At the r2SCAN+rVV10 level, TiAl(101) in contact with V-terminated V3Si(111) shows a work of separation of 3.55 J/m², a work of adhesion (at most twice the metal's surface energy) of 3.55 J/m², a contact angle of 43 degrees and a spacing of 1.84 Å.
According to r2SCAN+rVV10, orthorhombic Mg2PN3(100) deposited on tetragonal SnO2(101) has a work of separation of 2.57 J/m², a shortest distance across of 1.90 Å and an interface dipole of -3.07 eV.
According to r2SCAN+rVV10, orthorhombic SrBi2Ta2O9(100) deposited on orthorhombic SrHfO3(010) has a work of separation of 1.72 J/m², a shortest distance across of 2.32 Å and an interface dipole of 3.74 eV.
At the r2SCAN+rVV10 level, P63/mmc Ti(10-10) on C2/c Pd5B2(100) shows a work of separation of 4.50 J/m², a shortest distance across of 2.31 Å and a contact potential of -0.868 eV.
According to r2SCAN+rVV10, In(101) in contact with Nb2O5(111) (remark: this method failed a lab check: a work of adhesion's change between two substrates) has a work of separation of 0.490 J/m², a work of adhesion (at most twice the metal's surface energy) of 0.489 J/m² and a contact angle of 93.1 degrees.
According to r2SCAN+rVV10, tetragonal NbAs(101) deposited on SiC(110) [F-43m] (remark: this method failed a lab check: work of separation) has a work of separation of 2.67 J/m².
At the r2SCAN+rVV10 level, Fm-3m Pt(111) on P4/nmm CuMnAs(100), fit 3 shows a work of separation of 3.48 J/m², a shortest distance across of 2.47 Å and a contact potential of 1.55 eV.
According to r2SCAN+rVV10, orthorhombic SiS2(010) deposited on orthorhombic InGaN2(100) [wurtzite (11-20)] has a work of separation of 0.46 J/m², a shortest distance across of 2.75 Å and an interface dipole of -1.07 eV.
According to r2SCAN+rVV10, cubic DyH2(111) deposited on cubic HfO2(111) (remark: this method failed a lab check: work of separation) has a work of separation of 2.02 J/m².
According to r2SCAN+rVV10, cubic SiGe(110) deposited on cubic Si(110) has a work of separation of 3.48 J/m², a shortest distance across of 2.35 Å and an interface dipole of 0.0670 eV.
At the r2SCAN+rVV10 level, cubic HfRu(110) deposited on tetragonal ZnF2(100) (remark: this method failed a lab check: work of separation) shows a work of separation of 2.55 J/m².
According to r2SCAN+rVV10, cubic Na(110) deposited on hexagonal Ta2GaC(0001) has a work of separation of 1.61 J/m², a shortest distance across of 2.89 Å and a contact potential of -1.49 eV.
According to r2SCAN+rVV10, orthorhombic Cr3C(010) deposited on hexagonal CdSe(10-10) (remark: this method failed a lab check: work of separation) has a work of separation of 2.27 J/m².
According to r2SCAN+rVV10, orthorhombic Ca2Ge(100) deposited on tetragonal SnO2(101), coincidence cell 2 has a work of separation of 2.48 J/m², a shortest distance across of 2.22 Å and an interface dipole of -2.38 eV.
According to r2SCAN+rVV10, P4/mmm NbIr(101) on I-42d AgInSe2(101) (remark: this method failed a lab check: work of separation) has a work of separation of 1.95 J/m².
According to r2SCAN+rVV10, Fm-3m ZrO2(111) on P63/mmc InSe(0001) has a work of separation of 0.261 J/m², a shortest distance across of 3.21 Å and an interface dipole of 0.00414 eV.
At the r2SCAN+rVV10 level, trigonal HfS2(0001) deposited on hexagonal BN(0001) shows a work of separation of 0.303 J/m², a shortest distance across of 3.34 Å and an interface dipole of 0.238 eV.
According to r2SCAN+rVV10, cubic V3Si(100) deposited on orthorhombic Ba2ZnBi2(010) (remark: this method failed a lab check: work of separation) has a work of separation of 1.27 J/m².
At the r2SCAN+rVV10 level, cubic BaZrO3(100) deposited on cubic Si(110), coincidence cell 2 shows a work of separation of 1.07 J/m², a shortest distance across of 1.66 Å and an interface dipole of -1.41 eV.
At the r2SCAN+rVV10 level, trigonal La2O3(0001) deposited on cubic ZnS(111)B, coincidence cell 2 shows a work of separation of 0.957 J/m², a shortest distance across of 1.87 Å and an interface dipole of -0.249 eV.
At the r2SCAN+rVV10 level, hexagonal YSi2(10-11) deposited on tetragonal MgAs4(100) (remark: this method failed a lab check: work of separation) shows a work of separation of 0.773 J/m².
According to r2SCAN+rVV10, cubic Al(111) deposited on tetragonal Cu2CdSnTe4(101), coincidence cell 4 (remark: this method failed a lab check: work of separation) has a work of separation of 1.02 J/m².
According to r2SCAN+rVV10, tetragonal ZnIn2Te4(100) deposited on monoclinic As2Te3(201) has a work of separation of 0.29 J/m², a shortest distance across of 2.89 Å and an interface dipole of 0.55 eV.
At the r2SCAN+rVV10 level, cubic Rb2Se(110) deposited on cubic MgAl2O4(110) shows a work of separation of 0.856 J/m², a shortest distance across of 2.55 Å and an interface dipole of -2.29 eV.
According to r2SCAN+rVV10, cubic PbTiO3(100) deposited on monoclinic In2Si2O7(110) has a work of separation of 1.34 J/m² and a shortest distance across of 2.06 Å.
According to r2SCAN+rVV10, tetragonal AlInP2(100) [zincblende (110)] deposited on tetragonal GeO2(110) has a work of separation of 1.05 J/m², a shortest distance across of 1.72 Å and an interface dipole of -1.15 eV.
According to r2SCAN+rVV10, Fm-3m LaTe(100) on P4/mmm CoPt(101) has a work of separation of 2.11 J/m², a shortest distance across of 2.68 Å and a contact potential of -2.18 eV.
According to r2SCAN+rVV10, hexagonal Nb2AlC(0001) deposited on orthorhombic SrHfO3(001) (remark: this method failed a lab check: work of separation) has a work of separation of 2.18 J/m².
At the r2SCAN+rVV10 level, P-3m1 BaMg2As2(0001) on P-4m2 Ga2AsP(100) [zincblende (110)] shows a work of separation of 0.90 J/m², a shortest distance across of 2.46 Å and an interface dipole of -1.40 eV.
At the r2SCAN+rVV10 level, Pb(001) in contact with VB(101) shows a work of separation of 1.60 J/m², a work of adhesion (at most twice the metal's surface energy) of 0.93 J/m², a contact angle of 0 degrees and a spacing of 2.03 Å.
At the r2SCAN+rVV10 level, C2/c Bi2Se3O10(100) on I-42d CaGeN2(110) shows a work of separation of 1.28 J/m², a shortest distance across of 1.80 Å and an interface dipole of 2.27 eV.
According to r2SCAN+rVV10, hexagonal InN(11-20) deposited on cubic BP(111)B has a work of separation of 2.14 J/m², a shortest distance across of 1.29 Å and an interface dipole of -0.29 eV.